Computed values

formula & space group & case & method & remark & result \\
\hline
wurtzite MgO & P63mc & at 600 K & r2SCAN & - & phonon frequency below which 50% of the heat is carried 187 cm⁻¹; phonon frequency below which 90% of the heat is carried 354 cm⁻¹ \\
KNa3Se2 & P-4m2 & - & AM05 & - & enthalpy of formation -1.09 eV/atom \\
Ag₂Mn₂FeP₃O₁₂ & C2 & - & r2SCAN+U & - & E_hull 0.0 meV atom⁻¹; volumetric mass density 4.81 g/cm³ \\
InLaSrO₄ & I4mm & - & HSE06 & - & calculated electronic band gap 4.26 eV \\
CuHoP₂ & P4/nmm & - & r2SCAN & - & imaginary part of the interband dielectric function at 0.5 eV 19; imaginary part of the interband dielectric function at 0.75 eV 21; imaginary part of the interband dielectric function at 1 eV 13; imaginary part of the interband dielectric function at 1.25 eV 11; imaginary part of the interband dielectric function at 1.5 eV 11; imaginary part of the interband dielectric function at 2 eV 11 \\
In₂Ni₄ZrHf & P6̄m2 & - & r2SCAN & - & absorptive part ε2 of the interband dielectric function averaged from 800 to 2500 nm 26 \\
AuCuLa₂ & Pmn2₁ & - & r2SCAN & - & VLT (10 nm film) 37 %; bandwidth of hyperbolic dispersion 0.00 eV; absorptive part ε2 of the interband dielectric function averaged from 800 to 2500 nm 48 \\
C7H7MgNO6 & C2/c & holes & r2SCAN with spin–orbit coupling & The holes are so heavy that they may hop rather than move in bands, which the calculation assumes & thermoelectric power at 900 K and a carrier density of 1e+18 cm⁻³ 827 uV/K; thermoelectric power at 900 K and a carrier density of 1e+19 cm⁻³ 629 uV/K; thermoelectric power at 900 K and a carrier density of 1e+20 cm⁻³ 430 uV/K; thermoelectric power at 900 K and a carrier density of 1e+21 cm⁻³ 232 uV/K \\
Al₂NiGeO₆ & R3 & - & r2SCAN+U & - & bulk/shear modulus ratio 1.77; longitudinal speed of sound 8.97 km/s; vt 5.09 km/s; Debye velocity 5.66 km/s; θD 809 K; minimum lattice thermal conductivity κ_min 2.5 W/mK \\
CuSi₂P₃ & Imm2 & - & r2SCAN & - & elastic stiffness C44 84.8 GPa; elastic stiffness C55 79.3 GPa; elastic stiffness C66 41.2 GPa \\
Ga₃Rh₂Mg₂ & C2/m & - & r2SCAN & - & shortest Rh–Ga bond length 2.45 Å; shortest Mg–Rh bond length 2.71 Å \\
W2RuPt & I4/mmm & - & PBEsol & - & average volume per atom 14.7 A^3/atom \\
Pt₅Mn₂Ge & Pbam & - & r2SCAN & - & enthalpy of formation -0.58 eV/atom \\
Zn₅Pd₆Ti & P2/m & - & r2SCAN & - & elastic stiffness C11 264 GPa; elastic stiffness C12 123 GPa; elastic stiffness C13 99.8 GPa; elastic stiffness C22 254 GPa; elastic stiffness C23 114 GPa; elastic stiffness C33 275 GPa \\
V₄GaO₁₀ & C2/m & - & r2SCAN & - & bulk modulus B0 70 GPa \\
MnMgBi₂S₄Br₂ & C2/m & - & r2SCAN & - & calculated minimum direct band gap 1.82 eV; calculated band gap including spin-orbit coupling 1.23 eV \\
Ga₅La₃SiO₁₄ & P3 & hole transport & r2SCAN with spin–orbit coupling & The holes are so heavy that they may hop rather than move in bands, which the calculation assumes & thermoelectric power at 900 K and a carrier density of 1e+18 cm⁻³ 852 uV/K; thermoelectric power at 900 K and a carrier density of 1e+19 cm⁻³ 654 uV/K; thermoelectric power at 900 K and a carrier density of 1e+20 cm⁻³ 455 uV/K; thermoelectric power at 900 K and a carrier density of 1e+21 cm⁻³ 257 uV/K \\
tetragonal BaNb₇O₉(001)/orthorhombic Sb₂Se₃(100) Schottky contact & - & - & r2SCAN+rVV10 with HSE06 band edges & this method failed a lab check: a barrier's change between two metals on one substrate & n-type barrier height 0.03 eV; p-type barrier height 1.31 eV \\
AgRhSnS4 & Imma & - & r2SCAN & - & maximum phonon frequency 381 cm⁻¹; average phonon frequency ⟨ω⟩ 219 cm⁻¹; Debye temperature from the mean lattice vibrational frequency 421 K; width of the widest forbidden frequency range between phonon bands 6 cm⁻¹; vibrational energy at 0 K 40.8 meV atom⁻¹; specific heat at constant volume at 298 K 0.342 J/(g K) \\
MgSr₂Sb₂ & Cmc2₁ & - & r2SCAN+rVV10 & - & enthalpy of formation -1.12 eV/atom \\
FeNb₅ & P4/mmm & - & MACE-MPA-0 (machine-learned potential) & - & lowest q = 0 optical phonon frequency ν_opt (minus sign if imaginary) 65.55 cm⁻¹ \\
Fe₄ZrSc & F4̄3m & - & r2SCAN & - & imaginary part of the interband dielectric function at 3 eV 14; imaginary part of the interband dielectric function at 5 eV 11 \\
In₂CaGe₂ & P3̄m1 & - & r2SCAN & - & DOS at the Fermi level 0.089 per eV per atom \\
La₂SrBa₃Te₆ & C2/m & - & r2SCAN+rVV10 & - & shear elastic modulus 22.9 GPa; Young's modulus 58.0 GPa; Poisson's ratio 0.27; volumetric mass density 5.58 g/cm³; bulk modulus B 41.6 GPa; universal anisotropy index A^U 2.3 \\
Hg₃Tm & P6₃/mmc & - & r2SCAN & - & DOS at the Fermi level 0.43 per eV per atom \\
V₅O₁₂ & P2₁/c & - & r2SCAN+U & - & calculated minimum direct band gap 0.74 eV \\
CrAgAu6 & P4/mmm & - & r2SCAN & - & plasma frequency ωp 5.83 eV; RMS Fermi velocity 9.11 ×10⁵ m/s; product of electrical resistivity ρ and carrier mean free path λ 14.1 ×10⁻¹⁶ Ω m²; smallest intraband plasma frequency 5.59 eV; maximum plasma frequency 5.95 eV; resistivity × MFP along the best axis 13.9 ×10⁻¹⁶ Ω m² \\
Li₃Fr₂Cl₅ & C2/m & - & PBEsol & - & lowest q = 0 optical phonon frequency ν_opt (minus sign if imaginary) 31.99 cm⁻¹; average ε∞ 2.816; n_avg (long-wavelength limit, mean over directions) 1.678 \\
CuC₆H₈O₄·2H₂O & P1̄ & - & r2SCAN+rVV10 and HSE06 & - & highest polar longitudinal optical phonon frequency 3231 cm⁻¹ \\
Mg2Ni2AgZn5 & P4/mbm & - & r2SCAN & - & real part of the dielectric function at 633 nm -10; ε2 at 633 nm 15 \\
Bi₂Y₄PTe & P2/m & - & r2SCAN+rVV10 & - & resistivity–mean free path product along the worst axis 30.6 ×10⁻¹⁶ Ω m² \\
In₇AuSr₂ & P4̄m2 & - & r2SCAN & - & Sr-site Vzz 1.47 ×10²¹ V/m²; Sr quadrupolar asymmetry parameter ηQ 0.89; unsigned quadrupole coupling constant (QCC) of Sr 10.8 MHz; maximum strontium nuclear quadrupole resonance (NQR) frequency 1.68 MHz \\